When Sr2MnUO6 (P21/c) is calculated with r2SCAN+U, the rms displacement at 298 K (U, a) is 0.061 Å, the rms displacement at 298 K (U, b) is 0.061 Å, the rms displacement at 298 K (U, c) is 0.061 Å, the rms displacement at 298 K (O, a) is 0.096 Å, the rms displacement at 298 K (O, b) is 0.098 Å and the rms displacement at 298 K (O, c) is 0.097 Å.

We ran r2SCAN on KNaSi2O5 (P21/c) and found that its rms displacement at 298 K (Si, a) is 0.076 Å, its rms displacement at 298 K (Si, b) is 0.081 Å, its rms displacement at 298 K (Si, c) is 0.087 Å, its rms displacement at 298 K (O, a) is 0.107 Å, its rms displacement at 298 K (O, b) is 0.106 Å and its rms displacement at 298 K (O, c) is 0.110 Å.

When YPd (Cmcm) is calculated with r2SCAN, the rms displacement at 298 K (Y, a) is 0.091 Å, the rms displacement at 298 K (Y, b) is 0.089 Å, the rms displacement at 298 K (Y, c) is 0.098 Å, the rms displacement at 298 K (Pd, a) is 0.120 Å, the rms displacement at 298 K (Pd, b) is 0.099 Å and the rms displacement at 298 K (Pd, c) is 0.094 Å.

When orthorhombic NaLiTe (Pnma, No. 62) is calculated with r2SCAN+rVV10, the rms displacement at 298 K (Na, a) is 0.149 Å, the rms displacement at 298 K (Na, b) is 0.152 Å, the rms displacement at 298 K (Na, c) is 0.158 Å, the rms displacement at 298 K (Li, a) is 0.154 Å, the rms displacement at 298 K (Li, b) is 0.141 Å and the rms displacement at 298 K (Li, c) is 0.142 Å.